Simulation summary

Compound & Space group & Case & Theory & Result \\
\hline
FrAlS$_{2}$ & No. 15 & - & HSE06 & volume 33.0 Å³ per atom \\
KF(100)/AcOCl(001) interface & - & - & r2SCAN+rVV10 & work of separation 0.225 J m-2; shortest interatomic distance across the interface 2.41 Å; interface dipole potential -1.85 eV \\
BiNbO4 & P-1 & Ru substituting for Nb (site 1 of 2), 1 in 4 & LDA & net spin magnetization integrated over the cell 3 μB; max. atomic spin moment m$_{s}$ 1.641 μB \\
ordered Ga$_{0.75}$Al$_{0.25}$N & No. 6 & cobalt-on-gallium substitution (Co$_{Ga}$), site 1b at 0.0 0.5 0.5 & r2SCAN with HSE06 band edges & 300 K emission peak width (FWHM) for capture of a VBM hole by the -1 charge state 0.44 eV \\
Fe$_{5}$CoPt$_{4}$ & No. 47 & (110) surface, 4.3 Å film & optB88-vdW & theoretical E$_{gap}$ 0.00 eV \\
Ba$_{3}$Ga$_{2}$NbO$_{9}$ & No. 164 & - & r2SCAN & elastic constant C$_{11}$ 281 GPa; elastic constant C$_{12}$ 105 GPa; elastic constant C$_{13}$ 93.6 GPa; elastic constant C$_{33}$ 294 GPa; elastic constant C$_{44}$ 74.9 GPa; elastic constant C$_{14}$ 16.6 GPa \\
Cs$_{2}$Np$_{2}$O$_{7}$ & No. 55 & - & r2SCAN+U & Np spin moment magnitude (with SOC) 0.86 μB \\
Cu$_{3}$Sn$_{2}$O$_{5}$ & No. 1 & - & r2SCAN+rVV10 & ΔH$_{f}$ -1.27 eV per atom \\
LaEu$_{2}$PdPt$_{2}$Pb$_{3}$ & No. 38 & - & r2SCAN & modulus of the europium nuclear quadrupole coupling e²Qq/h 101 MHz; highest-frequency Eu NQR line 30.4 MHz; main component V$_{zz}$ of the EFG tensor at Pd 3.96 ×10²¹ V/m²; asymmetry parameter η of the Pd EFG tensor 0.27; modulus of the palladium nuclear quadrupole coupling e²Qq/h 63.2 MHz; highest-frequency Pd NQR line 18.7 MHz \\
La$_{5}$Al$_{3}$ & No. 140 & - & r2SCAN & average QTAIM charge of La 0.90 e; average QTAIM charge of Al -1.50 e \\
Ce$_{3}$CBi & No. 221 & - & r2SCAN & number of 5d electrons per cerium atom in filled states 2.1; number of 4f electrons per cerium atom in filled states 1.2; centroid of the occupied Ce 4f PDOS (E$_{F}$ = 0) -0.55 eV; number of 2p electrons per carbon atom in filled states 3.0; centroid of the occupied C 2p PDOS (E$_{F}$ = 0) -2.26 eV; number of 6s electrons per bismuth atom in filled states 1.6 \\
SrMg$_{2}$Bi$_{2}$(10$\bar{1}$1) grown on SiO$_{2}$(101) [I$\bar{4}$2d] & - & - & r2SCAN+rVV10 with HSE06 band edges & valence band lineup (film measured from the substrate) 5.99 eV; conduction band lineup (film measured from the substrate) -1.27 eV \\
Zr3Co2Au & P4/mmm & - & r2SCAN & volume 17.7 Å³ per atom \\
Mg$_{14}$NiAlO$_{16}$ & No. 47 & - & r2SCAN+U & ratio of bulk to shear moduli (K/G) 1.35; speed of longitudinal sound waves 9.37 km s⁻¹; shear-wave speed c$_{s}$ 5.72 km s⁻¹; mean sound speed 6.32 km s⁻¹; Θ$_{D}$ 895 K; κ$_{min}$ 2.6 W/(m·K) \\
Ba$_{2}$BiInS$_{5}$ & No. 36 & - & r2SCAN + SOC & Seebeck coefficient along a at zero doping and T = 900 K -479 μV/K; intrinsic Seebeck coefficient along the c axis at 900 K 818 μV/K \\
TlDyS$_{2}$ & No. 166 & - & r2SCAN + SOC & undoped electrical conductivity over relaxation time at 900 K 0.00031 ×10¹⁸ per Ω m s \\